Calculated properties

crystal, space group, method, formation energy [eV per atom]
Ba2(C3O3N3)(OCN), P-1, r2SCAN, -1.34
OsSb3, Im-3, PBEsol, 0.06